Simulation summary

| Formula | Space group | Method | Long-wavelength refractive index | Optical dielectric constant | Optical constant n at 589 nm | Birefringence Δn at long wavelengths | Double refraction for 589 nm light | Abbe number Vd |
|---|---|---|---|---|---|---|---|---|
| orthorhombic CsK2AuO2 | Pnma, no. 62 | r²SCAN shifted to the HSE06 gap | 1.88 | 3.54 | 1.95 | 0.120 | 0.147 | 18 |